Q: What does r2SCAN, on the structure from HSE06, of the electrons alone, at long wavelengths give for BiCdO2I (P21/m)?
A: The refractive index in r2SCAN is 2.203 and the birefringence in r2SCAN is 0.132.

Q: What does DFT (PBEsol) give for Li8SO3 (Pm-3m)?
A: The bulk modulus is 67 GPa.

Q: What does DFT (PBE) give for Li2Sc (P6/mmm)?
A: The largest atomic moment is 0.34 μB, the magnetisation is 0.11 T, the size of the spin polarisation at Fermi level is 11 % and the lead of parallel spins over the best other order is 4 meV per magnetic atom.

Q: What does r2SCAN+rVV10 give for Li2Cr3V2S8 (P-3m1)?
A: The density is 3.49 g/cm³, the energy above competing phases is 61 meV/atom and the cohesive energy is 4.48 eV/atom.

Task: estimate the DFT (PBE) result for MgV2H6 (R-3m).
Answer: formation energy -0.20 eV per atom

Task: estimate the r2SCAN meta-GGA result for hexagonal Laves phase MgIr2.
Answer: density 14.00 g/cm³, energy above competing phases 16 meV/atom, cohesive energy 5.64 eV/atom and states at Fermi level 0.73 per eV per atom

Task: estimate the DFT (PBEsol) result for In2BP3 (I-4m2).
Answer: formation energy 0.06 eV per atom

Task: estimate the r2SCAN+rVV10 result for CdInGaTe4 (I-4) (remark: doubtful: it includes the strain energy of another functional's geometry).
Answer: formation energy -0.45 eV per atom

Task: estimate the r2SCAN meta-GGA result for KTlBi2S4 (P2/m).
Answer: hole mass in the heaviest direction 0.31 mₑ, holes' distance to the next band at their edge 1.57 eV, electrons' least distance to the next band, among the states near their edge 0.54 eV, holes' least distance to the next band, among the states near their edge 1.36 eV, distance from the electrons' edge to the other spin's 0.00 eV and distance from the holes' edge to the other spin's 0.00 eV

Q: What does r2SCAN+U give for Li4Co3CrO8 (P-3m1)?
A: The largest atomic moment is 2.37 μB, the magnetisation is 0.00 T and the lead of parallel spins over the best other order is -113 meV per magnetic atom.

Q: What does r2SCAN meta-GGA give for CuFeTeS (I212121)?
A: The density is 5.34 g/cm³ and the cohesive energy is 3.73 eV/atom.

Task: estimate the PBEsol, harmonic result for Li3SmSb2 (P-3m1).
Answer: top of the phonon spectrum by PBEsol 408 cm⁻¹, most imaginary phonon (negative, or 0 if there is none) by PBEsol 0 cm⁻¹, lowest optical phonon at Γ (negative if imaginary) by PBEsol 93 cm⁻¹, mean frequency of Sb's vibrations by PBEsol 104 cm⁻¹, root-mean-square displacement of Sb along one axis at 298 K by PBEsol 0.091 Å and root-mean-square displacement of Sb along one axis at 0 K by PBEsol 0.0389 Å